Simulation summary

Formula & Space group & Case & Method & Remark & Result \\
\hline
cubic PbS(100)/trigonal BaZnO$_{2}$(01$\bar{1}$2) heterostructure & - & - & r2SCAN+rVV10 with HSE06 band edges & - & valence offset (film less substrate) 1.79 eV; conduction offset (film less substrate) -1.75 eV \\
Ag$_{2}$GeS$_{3}$ & Cmc2$_{1}$ & germanium self-interstitial ($\mathrm{Ge_{i}}$) & HSE06 & further charges may be stable & transition level above valence band (+2/0) 0.99 eV; transition level below conduction band (+2/0) 0.65 eV \\
Nb$_{2}$MoWS$_{6}$Se$_{2}$ & P1 & - & r2SCAN+D3(BJ) & - & volume 19.2 Å³/atom \\
C14H14MnN4O4 & Iba2 & - & r2SCAN+rVV10 & - & nearest neighbours (Mn–O) 2.10 Å \\
Sc$_{2}$GeTe(11$\bar{2}$0) surface & R3m & 4.0 Å thin film & r2SCAN & doubtful: it includes the strain energy of another functional's geometry & surface energy 1.03 J/m2 \\
Yb$_{2}$O$_{2}$Te & P$\bar{3}$m1 & - & HSE06 & - & sizes of the largest moments within atomic spheres (Yb) 0.85 μB \\
K$_{2}$U$_{2}$MoO$_{10}$ & P2$_{1}$/c & - & r2SCAN + spin-orbit coupling & - & valence spin splitting 0.00 meV; valence spin splitting coefficient α 0.00 eV Å; conduction spin splitting 0.00 meV; conduction spin splitting coefficient α 0.00 eV Å \\
Bi$_{4}$As$_{2}$TeSe$_{3}$ & Cm & - & MS2 & doubtful: it includes the strain energy of another functional's geometry & formation energy -0.16 eV/atom \\